Computed values

compound  symmetry  theory  remark  result
FeSi3  Pm-3m  r2SCAN  -  net magnetic moment 0.00 μB per formula unit
Fe2AlGe  I4/mmm  r2SCAN  -  magnetic moment 0.00 μB per formula unit
Ba3CaMgSi2N6  Fdd2  r2SCAN  -  total spin moment per formula unit 0.00 μB
LaBiTh2O4  P4/nmm  HSE06  -  magnetic moment 0.00 μB/formula unit
Pb3Ti2O7  Imm2  r2SCAN+rVV10  -  total magnetic moment 0.00 μB/formula unit
Ni2In-type MnNiGe  -  r2SCAN  other calculations of this phase find no net moment  magnetic moment per formula unit 3.67 μB
MnPaCl6  P-31m  r2SCAN+U+rVV10  -  net magnetic moment 4.0 μB/formula unit
Ba3MgCd5As6  I-4m2  HSEsol  -  net moment 0.00 μB/formula unit